According to PBEsol+DMFT, Ta4Pd (space group I4/m) has a γ of 11.230 mJ/(mol K²). At the PBEsol+DMFT level, NbPt2SSe5 (space group P3m1) shows a γ of 11.412 mJ/(mol K²). According to PBEsol+DMFT, FeCoNiZnN (space group Pmmm) has a γ of 74.00 mJ/(mol K²). According to PBEsol+DMFT, FeCoB2 (space group P1) has a γ of 13.328 mJ/(mol K²).